Calculated properties

NaLi2P (space group Fm-3m) by r2SCAN+rVV10 => cell volume V 239.0 Å³, number of formula units Z 4
Cu2InScO4 (space group P-3m1, No. 164) by PBE => cell volume V 109.4 Å³, number of formula units Z 1
AuAg4In (space group P3m1) by r2SCAN => cell volume V (6 atoms) 110.0 Å³
Cd5Se4S (space group P3m1, No. 156) by r2SCAN+rVV10 => cell volume V 554.2 Å³, number of atoms in the cell 20
RbScI3 (space group P6_3/mmc, No. 194) by r2SCAN+rVV10 => cell volume V 388.1 Å³, number of formula units Z 2
TaMoB2 (space group C2, No. 5) by PET-OMat-S (machine-learned potential) => cell volume V (Z = 2) 86.93 Å³
BaSrNb2O6 (space group Fm-3m, No. 225) by MACE-MPA-0 (machine-learned potential) => cell volume V (40 atoms) 557.4 Å³
Al2TeSe4 (space group I4/m, No. 87) by r2SCAN+rVV10 => cell volume V 362.2 Å³, number of atoms in the cell 14
Ba8Si (space group I4/mmm, No. 139) by r2SCAN => cell volume V (18 atoms) 1027 Å³
inverse spinel FeGa2O4 (space group Imma, No. 74) by r2SCAN => cell volume V 290.9 Å³, number of formula units Z 4, volume per atom 10.39 Å³
LaAg (space group Pm-3m, No. 221) by PET-OMAD-S (machine-learned potential) => cell volume V 53.40 Å³, number of atoms in the cell 2
double perovskite Sr2MgWO6 (space group I4/m, No. 87) by r2SCAN+rVV10 => cell volume V (Z = 2) 244.8 Å³, volume per atom 12.24 Å³
Cd2PbS3 (space group P6_3mc, No. 186) by HSE06 => cell volume V 342.1 Å³, number of formula units Z 2
NaTl2FeF6 (space group Fm-3m, No. 225) by PBE+U => cell volume V (Z = 4) 642.0 Å³
SrH2F4 (space group Fddd, No. 70) by PBEsol => cell volume V 688.7 Å³, number of atoms in the cell 56
dittmarite-type KH2MnPO5 by PBEsol (remark: not the ground state) => cell volume V (Z = 2) 226.8 Å³, volume per atom 11.34 Å³